Calculated properties

PBEsol+DMFT at 600 K gives layered perovskite RuSr₂O₄ (double counting: following, kelvin: 600) a magnetic ions' share of the states at the poorer edge of the gap by DMFT, taken as 0 if there is no gap or a wide band sets it of 0.0 % and an electronic heat capacity coefficient by DMFT of 21.0 mJ/(mol K²). In experiments on RuSr2O4 (K2NiF4-type, I4/mmm), the Sommerfeld coefficient is 38.99 mJ/(mol K²) (specific heat).

PBEsol+DMFT at 600 K with a fixed double counting predicts that Ni₂NaS₂ [No. 164] (double counting: fixed, kelvin: 600) has a magnetic ions' share of the states at the poorer edge of the gap by DMFT, taken as 0 if there is no gap or a wide band sets it of 0.0 % and an electronic heat capacity coefficient by DMFT of 17.5 mJ/(mol K²).

PBEsol+DMFT at 600 K predicts that monoclinic TiO has a magnetic ions' share of the states at the poorer edge of the gap by DMFT, taken as 0 if there is no gap or a wide band sets it of 0.0 % and an electronic heat capacity coefficient by DMFT of 1.60 mJ/(mol K²).

PBEsol+DMFT at 600 K predicts that Ti₂LaBa₂O₇ [No. 139] has a magnetic ions' share of the states at the poorer edge of the gap by DMFT, taken as 0 if there is no gap or a wide band sets it of 0.0 % and an electronic heat capacity coefficient by DMFT of 17 mJ/(mol K²).

PBEsol+DMFT at 600 K gives VO₂ [No. 60] (double counting: following, kelvin: 600) a magnetic ions' share of the states at the poorer edge of the gap by DMFT, taken as 0 if there is no gap or a wide band sets it of 0.0 % and an electronic heat capacity coefficient by DMFT of 21.9 mJ/(mol K²).

PBEsol+DMFT at 600 K predicts that TiLaO₃ [No. 167] (double counting: following, kelvin: 600) has a magnetic ions' share of the states at the poorer edge of the gap by DMFT, taken as 0 if there is no gap or a wide band sets it of 0.0 % and an electronic heat capacity coefficient by DMFT of 19.5 mJ/(mol K²).

PBEsol+DMFT at 600 K predicts that CoLaI [No. 164] (double counting: following, kelvin: 600) has a magnetic ions' share of the states at the poorer edge of the gap by DMFT, taken as 0 if there is no gap or a wide band sets it of 0.0 % and an electronic heat capacity coefficient by DMFT of 14.1 mJ/(mol K²).

PBEsol+DMFT at 600 K with a fixed double counting gives Fe₂AsSe₃ [No. 6] (double counting: fixed, kelvin: 600) a magnetic ions' share of the states at the poorer edge of the gap by DMFT, taken as 0 if there is no gap or a wide band sets it of 0.0 % and an electronic heat capacity coefficient by DMFT of 18.6 mJ/(mol K²).